MgCd2ZnS4 [#156] | GGA-PBEsol | unit cell volume (8 atoms): 182.1 Å³
TiTaWAl5 [#123] | optB86b-vdW | unit cell volume (Z = 1): 126.7 Å³ | volume per atom: 15.84 Å³
YScCu2 [P4/mmm] | HSE06 | unit-cell volume: 76.98 Å³ | number of formula units Z: 1
pseudobrookite-type Sc2TiO5 | r2SCAN+D3(BJ) | unit-cell volume: 396.4 Å³ | number of atoms in the cell: 32
nickel monoaluminide [#198] | GGA-PBE | volume of the unit cell: 99.05 Å³ | number of formula units Z: 4 | volume per atom: 12.38 Å³
Ge(SeO3)2 [#14] | r²SCAN | volume of the unit cell: 254.9 Å³ | number of atoms in the cell: 18
Co2SbAsS2 [#4] | SCAN0 | unit-cell volume (12 atoms): 184.2 Å³
LiAuRe2O8 [#82] | r²SCAN | volume of the conventional unit cell (24 atoms): 322.2 Å³ | volume per atom: 13.42 Å³
LaY2Cd [#123] | PET-MAD-S 1.6 (machine-learned potential) | cell volume V (4 atoms): 123.5 Å³ | volume per atom: 30.88 Å³
wurtzite magnesium oxide | PBEsol+U | unit cell volume: 47.32 Å³ | number of atoms in the cell: 4
NaNbO3 [R3c] | GGA-PBE | volume of the unit cell (hexagonal axes, 30 atoms): 369.5 Å³ | volume per atom: 12.32 Å³
corundum-type Ti2O3 [R-3c] | GGA-PBE | volume of the conventional unit cell (hexagonal axes, 30 atoms): 316.1 Å³
Sn3ZnS4 [#166] | HSE06 | unit-cell volume (hexagonal axes, Z = 3): 537.5 Å³
platinum(II) sulfide [#131] | GGA-PBE | unit-cell volume: 76.39 Å³ | number of formula units Z: 2
Sr2Fe2OS2F2 [#139] | GGA-PBEsol | unit cell volume: 275.1 Å³ | number of atoms in the cell: 18
Cs2NiRhS4 [#13] | GGA-PBEsol | volume of the unit cell (Z = 2): 338.8 Å³